Computed values

According to HSE06, CdIn₂SiN₄ [I4̄2m] (under an applied pressure of 5 GPa) has a lowest optical phonon at the zone centre (negative if imaginary) of 126.3 cm⁻¹.
According to PBEsol, B₂NP [Pmc2₁] has a lowest optical phonon at the zone centre (negative if imaginary) of 242.6 cm⁻¹.
At the r2SCAN level, tetragonal SiS2 [I-42d] (+1% uniaxial strain along [100], other dimensions held) shows a lowest optical phonon at the zone centre (negative if imaginary) of 122.4 cm⁻¹.
According to HSEsol, Cs₂KAuF₆ [Fm3̄m] (remark: doubtful: a missing or small moment may come from starting with too little spin, or none) has a lowest optical phonon at the zone centre (negative if imaginary) of -2330 cm⁻¹.
According to HSE06+D3(BJ), SnMoS3Te [P3m1] has a lowest optical phonon at the zone centre (negative if imaginary) of 28.46 cm⁻¹.
At the GFN1-xTB (tight binding) level, SiGe [Amm2] (+3% shear strain between [100] and [001]) shows a lowest optical phonon at the zone centre (negative if imaginary) of 60.22 cm⁻¹.
At the PBEsol level, ordered HgSe₀.₅Te₀.₅ [R3m] ((112̄0) in-plane biaxial strain of +3%) shows a lowest optical phonon at the zone centre (negative if imaginary) of 19.87 cm⁻¹.
According to PBEsol, Ca₃GaO [Pm3̄m] ((001) in-plane biaxial strain of -1.6%) has a lowest optical phonon at the zone centre (negative if imaginary) of 111.5 cm⁻¹.
According to PBEsol, BaHfSb₂O₈ [C2/m] (lattice fixed to that of BaHfAs₂O₈) has a lowest optical phonon at the zone centre (negative if imaginary) of -60.30 cm⁻¹, a mean electronic relative permittivity of 3.771 and a long-wavelength refractive index (mean over directions) of 1.942.
At the SevenNet-0 (machine-learned potential) level, CaLa₂Cd₃ [P4/mmm] shows a lowest optical phonon at the zone centre (negative if imaginary) of 37.75 cm⁻¹.
According to PBEsol, CaCd₅As₄ [P3̄m1] has a lowest optical phonon at the zone centre (negative if imaginary) of 33.00 cm⁻¹.
According to r2SCAN+rVV10, MoPtS₂Te₂ [P3m1] has a lowest optical phonon at the zone centre (negative if imaginary) of 27.27 cm⁻¹.
At the LDA level, PbHg₃TeSe₃ [Cm] shows a lowest optical phonon at the zone centre (negative if imaginary) of 21.01 cm⁻¹.
According to HSE06, PdAgZnGa [F4̄3m] has a lowest optical phonon at the zone centre (negative if imaginary) of 102.6 cm⁻¹.
According to HSE12, Rb₄Li₂BiSb [Amm2] has a lowest optical phonon at the zone centre (negative if imaginary) of 41.95 cm⁻¹.
According to HSE06, TaRhNiAu [I4̄m2] has a lowest optical phonon at the zone centre (negative if imaginary) of 91.78 cm⁻¹.
At the HSE06 level, TiCu₃Al₂ [P4/mmm] shows a lowest optical phonon at the zone centre (negative if imaginary) of 115.9 cm⁻¹.
At the MACE-MPA-0 (machine-learned potential) level, hexagonal tricobalt nitride (uniaxial [0001] strain of +1.5%) shows a lowest optical phonon at the zone centre (negative if imaginary) of 109.8 cm⁻¹.
According to PET-MAD-S 1.6 (machine-learned potential), Ca₂CN₂BrI [Cm] has a lowest optical phonon at the zone centre (negative if imaginary) of 63.69 cm⁻¹.
According to r2SCAN, Na₂AuH₅ [I4mm] has a lowest optical phonon at the zone centre (negative if imaginary) of 109.7 cm⁻¹, a mean electronic relative permittivity of 3.838, a long-wavelength refractive index (mean over directions) of 1.959 and a birefringence (extraordinary less ordinary index) of 0.225.
According to HSE06, NaKAuAs [Ama2] has a lowest optical phonon at the zone centre (negative if imaginary) of 47.07 cm⁻¹.
At the rVV10 level, germanium(II) selenide [Pmn2₁] shows a lowest optical phonon at the zone centre (negative if imaginary) of 46.54 cm⁻¹.
According to PET-OMat-S (machine-learned potential), CaHfN₂ [P4/nmm] has a lowest optical phonon at the zone centre (negative if imaginary) of -39.77 cm⁻¹.
At the PBEsol level, Cs₄In₄PoTe₃ [I4mm] shows a lowest optical phonon at the zone centre (negative if imaginary) of -27.04 cm⁻¹.
At the SevenNet-l3i5 (machine-learned potential) level, Nb3Cr2 [I4/mmm] shows a lowest optical phonon at the zone centre (negative if imaginary) of 73.37 cm⁻¹.
At the PBEsol level, ordered Mg₁.₅Zn₀.₅SiO₄ [Cm] (uniaxial [001] strain of +2%) shows a lowest optical phonon at the zone centre (negative if imaginary) of 73.43 cm⁻¹.
At the PBEsol level, Nb₁₁Mo [Immm] shows a lowest optical phonon at the zone centre (negative if imaginary) of 118.8 cm⁻¹.
According to r2SCAN, hexagonal triberyllium dinitride has a lowest optical phonon at the zone centre (negative if imaginary) of 248.4 cm⁻¹, a mean electronic relative permittivity of 4.494, a long-wavelength refractive index (mean over directions) of 2.120 and a birefringence (extraordinary less ordinary index) of 0.172.
According to PBEsol, RbSrCO₃F [P6̄m2] has a lowest optical phonon at the zone centre (negative if imaginary) of 85.29 cm⁻¹.
At the r2SCAN level, In3Ga4P6As [R3m] (+3% biaxial strain in the (0001) plane) shows a lowest optical phonon at the zone centre (negative if imaginary) of 36.41 cm⁻¹.
According to PBEsol, BeMg4S3Te2 [R3m] has a lowest optical phonon at the zone centre (negative if imaginary) of 19.60 cm⁻¹.
According to HSE06, Na₃Hg₂In₃Te₈ [P4̄] (under an applied pressure of 1.5 GPa) has a lowest optical phonon at the zone centre (negative if imaginary) of 10.64 cm⁻¹.